Computed values

1. rutile SnO2 (P42/mnm): PET-OMAD-S (machine-learned potential) α_V/3 (300 K) 3.976 ×10⁻⁶ K⁻¹, overall Grueneisen parameter (T = 300 K) 0.828, Cp (300 K) 56.88 J/(mol K), 298.15 K entropy 55.92 J/(mol K) [measured: linear thermal expansion coefficient = 4 10⁻⁶/K (tetragonal), Grüneisen parameter = 0.88, heat capacity = 52.6 J/(mol K) (tetragonal, 298 K), standard entropy = 49 J/(mol K) (298 K)]
2. Fe45Co15Ta13B27 metallic glass: r2SCAN meta-GGA (remark: a learned potential made the glass) phonon entropy S_ph (T = 300 K) 3.05 k_B per atom, phonon zero-point energy 51.5 meV/atom
3. Sr-Rh-In-Sn compound Sr2Rh4InSn3 (P-4m2, #115): r2SCAN meta-GGA convex hull distance ΔE_hull 0.0 meV/atom, E_coh per atom 4.42 eV per atom, density of states at the Fermi level 0.49 per eV per atom, γ_band 11.6 mJ/(mol K²), mass density 7.92 g/cm^3, ΔE_f with SOC -0.662 eV per atom
4. Ti4SiC2 (Cmcm, #63): r2SCAN meta-GGA convex hull distance ΔE_hull 47 meV/atom, E_coh per atom 6.40 eV per atom, density of states at the Fermi level 0.43 per eV per atom, γ_band 7.07 mJ/(mol K²), mass density 4.55 g/cm^3